Q: What does r2SCAN give for Nb3P2 (space group Pnma, #62)?
A: The unit-cell volume (20 atoms) is 318.4 Å³ and the volume per atom is 15.92 Å³.

Task: estimate the PBEsol result for Hg4ZnCdTe6 (space group C2, #5).
Answer: conventional cell volume (Z = 2) 703.9 Å³ and volume per atom 29.33 Å³

Task: estimate the MS2 result for Cs2AgVS4 (space group Fddd, #70).
Answer: cell volume V (Z = 8) 2020 Å³

Task: estimate the PBEsol result for LiCdP (space group R-3m).
Answer: volume of the unit cell (hexagonal axes, 18 atoms) 335.3 Å³

Q: What does r²SCAN+SOC give for SrAuLiSi2 (space group I-4m2, #119)?
A: The unit-cell volume is 193.0 Å³, the number of atoms in the cell is 10 and the volume per atom is 19.30 Å³.

Q: What does LDA give for Ta2CoRu5 (space group I4/mmm, #139)?
A: The cell volume (16 atoms) is 218.9 Å³ and the volume per atom is 13.68 Å³.

Task: estimate the MACE-MPA-0 (machine-learned potential) result for HfSnGeSiO8 (space group Pmmm, #47).
Answer: volume of the conventional unit cell (Z = 1) 130.7 Å³

Task: estimate the HSE06 result for La2ZnGa (space group Pmm2, #25).
Answer: conventional cell volume 107.5 Å³, number of formula units Z 1 and volume per atom 26.88 Å³